ZrW2 (Fd-3m) by r²SCAN -> unit cell volume (Z = 8) 444.5 Å³, volume per atom 18.52 Å³
OsIn31P32 (P-43m) by r2SCAN+rVV10 -> unit cell volume 1617 Å³, number of formula units Z 1
tetragonal Y₅RuCu₄ (P4/mmm) by r²SCAN -> unit cell volume (Z = 1) 205.4 Å³
tetragonal Au₅BO₄ (P4̄2m) by r²SCAN -> unit cell volume (10 atoms) 147.9 Å³
L12 LuAl₃ by PET-OMAD-S (machine-learned potential) -> unit cell volume (4 atoms) 71.74 Å³
triclinic CoNi₂Al₈ (P1̄) by GGA-PBEsol (remark: doubtful: it relaxed to a cell whose proportions differ from the given one's by over 8%) -> unit cell volume 162.3 Å³, number of atoms in the cell 11
orthorhombic Ga₃Al₂N₅ (Imm2) by GGA-PBEsol -> unit cell volume 220.0 Å³, number of atoms in the cell 20, volume per atom 11.00 Å³
bromellite (BeO) by PBEsol+D3(BJ) -> unit cell volume 27.00 Å³, number of formula units Z 2, volume per atom 6.750 Å³
HfPdAu (I4mm) by r²SCAN -> unit cell volume 105.2 Å³, number of atoms in the cell 6
monoclinic ZrMoS₄ (Pm) by r2SCAN+D3(BJ) -> unit cell volume (Z = 1) 118.5 Å³
monoclinic Li₄AgAu₃S₄ (C2/m) by SevenNet-l3i5 (machine-learned potential) -> unit cell volume (24 atoms) 474.1 Å³
orthorhombic CeCoO₃ (Cmcm) by r2SCAN+U -> unit cell volume (20 atoms) 232.4 Å³